Y6FeBi2 in P-62m | r2SCAN | net magnetic moment 0.5 μB per formula unit